Computed values

Bi$_{2}$Te$_{3}$ (bismuth telluride) (space group R3m), nanosheet, thickness of 2 layers
functional: DFT-LDA
energy of cleavage: 0.3 J m-2

USb2O6 (space group C2/m), sheet, 1 layer
functional: rVV10
energy of cleavage: 0.7 J m-2

BiSbTe$_{3}$ (space group R3m), nanosheet, thickness of 2 layers
functional: rev-vdW-DF2
energy of cleavage: 0.4 J m-2

AsSe$_{2}$ (space group C2/m), nanosheet, thickness of 3 layers
functional: r2SCAN+rVV10
energy of cleavage: 0.3 J m-2

ordered MoS$_{1.5}$Te$_{0.5}$ (space group P2/m), nanosheet, thickness of 3 layers
functional: r2SCAN+D3(BJ)
energy of cleavage: 0.5 J m-2

NiO$_{2}$ (nickel dioxide) (space group P6$_{3}$mc), nanosheet, thickness of 4 layers
functional: r2SCAN+rVV10
energy of cleavage: 0.4 J m-2

BSe (space group R-3m), sheet, 4 layers
functional: DFT-LDA
energy of cleavage: 0.1 J m-2

NiCoMnSe$_{3}$ (space group P2$_{1}$/m), nanosheet, thickness of 2 layers
functional: rVV10
remark: doubtful
energy of cleavage: 0.5 J m-2

HgBr$_{2}$ (mercuric bromide) (space group P$\bar{3}$m1), nanosheet, thickness of 4 layers
functional: PET-OMat-S+D3(BJ) (machine-learned potential)
energy of cleavage: 0.2 J m-2

brucite-type H$_{2}$CoO$_{2}$, nanosheet, 1L
functional: r2SCAN+rVV10
energy of cleavage: 0.7 J m-2